[r2SCAN] LaO4Sb (P2_1/c): formation enthalpy = -2.6 eV atom⁻¹
[r2SCAN] ThTi2O6 (C2/m): C46 = 19.9 GPa